Formula	Symmetry	Functional	Remark	Result
PdPt<sub>2</sub>Ti<sub>3</sub>	No. 65	DFT-r2SCAN	-	E<sub>hull</sub> 22 meV per atom; crystal binding energy relative to isolated atoms 5.77 eV/atom; total density of states (TDOS) at E<sub>F</sub> 0.66 per eV per atom; band-structure Sommerfeld coefficient γ<sub>band</sub> 9.30 mJ/(mol K²); mass density 11.51 g/cm3; E<sub>form</sub> (SOC) -0.843 eV/atom
silicon boron oxynitride glass (Si<sub>0.92</sub>B<sub>0.08</sub>O<sub>0.621</sub>N<sub>0.893</sub>)	-	r²SCAN+rVV10	a learned potential made the glass	vibrational entropy (300 K) 1.31 k_B per atom; ZPE 111 meV per atom